Formula, Symmetry, Method, Result
hexagonal Y3RhIr2Sn3, "P-62m, #189", r2SCAN meta-GGA, mean atomic volume 21.0 Å³/atom
tetragonal Ti5TaIn2, "I4/mmm, #139", r2SCAN + SOC, orbital moment per Ta atom (M ∥ a) -0.015 Bohr magnetons